First-principles data

Li2Cd2In in R3m was studied in DFT-PBEsol, where its unit cell volume (hexagonal axes, Z = 3) equals 285.3 Å³.

ZrSeTe in No. 164 was studied in r²SCAN+rVV10, where its unit cell volume equals 168.7 Å³ and its number of atoms in the cell equals 6.